Ca3MgAl8 (space group R3m); r²SCAN; unscreened intraband plasma energy 5.97 eV; minimum unscreened ħω_p over polarizations 5.77 eV; energy of the lowest-lying plasmon 13.49 eV; LSPR quality factor −ε′/ε″ (λ = 633 nm) 0.46; solar-weighted absorptance of an optically thick sample 30 %; visible transmittance T_vis at a film thickness of 10 nm 21 %
Pt7PdGe3Si5 (space group Pm, monoclinic), V_Ge (q = 0) defect (next to 2 Ge, 2 Pd and 4 Pt), 32-site supercell; r2SCAN+SOC; near-Fermi-level density of states (DOS, window half-width ≈ 0.4 eV) 0.237 states/eV per atom
InAlN2 (space group P3m1, trigonal); r²SCAN; volume per atom 12.9 Å3/atom
strontium zinc oxide (SrZnO2) (space group P3121, trigonal), conduction electrons; r2SCAN + SOC; thermopower at 300 K for a doping level of 1e+18 cm⁻³ -369 uV/K; thermopower at 300 K for a doping level of 1e+19 cm⁻³ -182 uV/K; thermopower at 300 K for a doping level of 1e+20 cm⁻³ -54 uV/K
Ni4Rh (space group I4/mmm, tetragonal); r²SCAN; interband imaginary permittivity ε″ at 0.5 eV 63; interband imaginary permittivity ε″ at 0.75 eV 53; interband imaginary permittivity ε″ at 1 eV 49; interband imaginary permittivity ε″ at 1.25 eV 42; interband imaginary permittivity ε″ at 1.5 eV 33; interband imaginary permittivity ε″ at 2 eV 23
Ba2YScS5 (space group Cmc21), holes; HSE06 + SOC; peak τ-scaled power factor σS²/τ at 300 K 3.7 ×10¹⁰ W/(m K² s); peak τ-scaled power factor σS²/τ at 600 K 7.7 ×10¹⁰ W/(m K² s); peak τ-scaled power factor σS²/τ at 900 K 11 ×10¹⁰ W/(m K² s)
ScPd2ZnAl2 (space group P-3m1, trigonal); r²SCAN; Sc 3d projected DOS at the Fermi level (states/eV per Sc atom) 1.01; Pd 4d projected DOS at the Fermi level (states/eV per Pd atom) 0.16; Zn 3d projected DOS at the Fermi level (states/eV per Zn atom) 0.014; Al 3p projected DOS at the Fermi level (states/eV per Al atom) 0.36
Cs3Be2PaO6 (space group P-3m1); r²SCAN; energy above the ground-state hull 14 meV per atom; E_coh 5.44 eV/atom; ρ 5.53 g/cm³; DFT+SOC formation energy -2.698 eV/atom
Zr3Ge2 (space group P4/mbm, tetragonal); r²SCAN; n(Zr 4d) per atom summed over filled states 3.1; EF-referenced center of mass of the occupied Zr 4d partial DOS -1.69 eV; n(Ge 4s) per atom summed over filled states 1.3; EF-referenced center of mass of the occupied Ge 4s partial DOS -8.96 eV; n(Ge 4p) per atom summed over filled states 3.0; EF-referenced center of mass of the occupied Ge 4p partial DOS -2.91 eV
Ti3Fe (space group Immm); r²SCAN; net spin moment 0.12 Bohr magnetons per atom
amorphous As22Te78 (at.%); r2SCAN+rVV10 (remark: a learned potential made the glass); mass density 5.543 g/cm³; average coordination number Z 2.37; mean nearest-neighbour bond distance 2.746 Å; energy of formation from the elements 0.125 eV/atom
ScV3O9 (space group C2/c, monoclinic); r²SCAN; constant-volume specific heat capacity at 298 K 0.685 J g⁻¹ K⁻¹
CuScOSe (space group P4/nmm, tetragonal); r²SCAN; Vzz(Se) 7.78 ×10²¹ V/m²; EFG asymmetry (Se) 0.00
(10-12) ScBeSi surface (space group P63/mmc, hexagonal); r²SCAN; work function 4.14 eV
MgF2(100) (P42/mnm) on top of MgV2O6(001) (C2/m); r2SCAN+rVV10 with HSE06 band edges; valence band step from MgV2O6 to MgF2 -2.63 eV; conduction band step from MgV2O6 to MgF2 3.02 eV
amorphous SiO2/largely crystalline HfO2 with a layer of Ag oxide; r2SCAN with HSE06's opening (remark: a learned potential made the glass); calculated slab Eg 3.003 eV
Y3CuZn3Si2 (space group P-62m); PET-OMat-S (machine-learned potential); lowest Γ-point phonon frequency excluding acoustic modes (imaginary reported as negative) 108.5 cm⁻¹
(100) BiCuMgS3 surface (space group P21/m, monoclinic), outermost layer S, subsurface Mg, from the bulk band edges; HSE; CBM depth below vacuum 3.87 eV
CsTaSBr4 (space group C2, monoclinic); r2SCAN+rVV10; calculated band gap Eg 2.36 eV
natroxalate (sodium oxalate); r²SCAN; ρ 2.39 g/cm³; energy above the convex hull of competing phases 22 meV per atom; E_coh 5.24 eV/atom
Au7Al (space group Fm-3m); GGA-PBEsol; lowest Γ-point phonon frequency excluding acoustic modes (imaginary reported as negative) 14.35 cm⁻¹
Ra2MoF8 (space group C2/m, monoclinic); r2SCAN+U; hole effective mass along [001] 7.6 m_e
C13H17BrO5S (space group P21); r2SCAN+rVV10; avg. Bader vol. (C) 9.2 Å³; avg. Bader vol. (H) 6.6 Å³; avg. Bader vol. (O) 16.3 Å³; avg. Bader vol. (S) 5.5 Å³; avg. Bader vol. (Br) 37.9 Å³
Rb2KVF6 (space group P-1, triclinic); HSE; calculated minimum direct energy gap 3.72 eV
TlAg2RhO4 (space group P-31m, trigonal), temperature: 300, grain: 50, mass of: Tl, mass: 114.8; Boltzmann equation in r2SCAN, with Tl's mass set to 114.8; mean phonon thermal conductivity κph for 50 nm grains at 300 K from the Boltzmann transport equation with r2SCAN force constants and an altered mass for one atomic species 4.37 W/mK
Cs2AgU2S6 (space group C2/m, monoclinic); r2SCAN+rVV10; n(Cs 5p) per atom summed over filled states 6.0; occupied Cs 5p band center relative to the valence band maximum -9.16 eV; n(Ag 4d) per atom summed over filled states 9.9; occupied Ag 4d band center relative to the valence band maximum -3.56 eV; n(U 6d) per atom summed over filled states 2.5; n(U 5f) per atom summed over filled states 2.8
rubidium hydrosulfide (RbSH) (space group P21/m, monoclinic); r2SCAN+rVV10; shear modulus G 6.0 GPa; E 16.0 GPa; Poisson ratio (ν) 0.33; ρ 2.56 g/cm³; K 14.5 GPa; A^U 7.6
tin(IV) selenite (Sn(SeO3)2) (space group P21/c, monoclinic), Al_Sn defect; r2SCAN with HSE06 band edges (remark: further charges may be stable); zero-phonon line (ZPL) for electron capture at q = 0 3.75 eV; Franck–Condon shift for electron capture at charge 0 1.03 eV; average phonon energy for electron capture in charge state 0 69 meV; lower limit on the Huang–Rhys factor for electron capture by a center of charge 0 14.8; classical electron capture barrier for charge state 0 1.81 eV; emission peak energy for radiative electron capture in charge state 0 2.72 eV
KAmBr3 (space group Cmcm, orthorhombic); r2SCAN+rVV10; effective mass of holes in the a direction 2.4 m_e; hole effective mass along [001] 3.6 m_e
Cu2SnO3 (space group Imm2, orthorhombic); r2SCAN + SOC (remark: The undoped crystal's own electrons and holes change the coefficient by 10 μV/K or more up to 10²¹ per cm³ at 300 K, up to 10²¹ at 600 K and up to 10²¹ at 900 K, and the second set's often at heavier doping and lower temperature too. Those values, of which some even have their sign reversed, hang on the overlap, and on giving electrons and holes the same relaxation time. r2SCAN can close a real gap. HSE06 gives these bands no gap); number density of carriers of each sign without doping at 300 K 3.6e+20 per cm³; number density of carriers of each sign without doping at 600 K 5.5e+20 per cm³; number density of carriers of each sign without doping at 900 K 8e+20 per cm³
K2Pb(SeO4)2 (space group R-3m, rhombohedral); r²SCAN; heat of formation -1.34 eV/atom
ZrSnTe (space group P4/nmm, tetragonal), conduction electrons; HSE06 + SOC; thermopower at 900 K for a doping level of 1e+18 cm⁻³ 23 uV/K; thermopower at 900 K for a doping level of 1e+19 cm⁻³ 22 uV/K; thermopower at 900 K for a doping level of 1e+20 cm⁻³ 16 uV/K